Computed values

At the r2SCAN level, Sr2PtAl (#38) shows an energy above hull of 72 meV/atom, a cohesive energy of 3.87 eV/atom, a states at Fermi level of 0.61 per eV per atom, an unenhanced Sommerfeld coefficient of 5.76 mJ/(mol K²), a density of 5.50 g/cm³ and a formation energy with spin-orbit coupling of -0.639 eV/atom.

At the r2SCAN level, BaPt4Zn9 (#140) shows an energy above hull of 0.0 meV/atom, a cohesive energy of 3.26 eV/atom, a states at Fermi level of 0.41 per eV per atom, an unenhanced Sommerfeld coefficient of 13.4 mJ/(mol K²), a density of 10.84 g/cm³ and a formation energy with spin-orbit coupling of -0.524 eV/atom.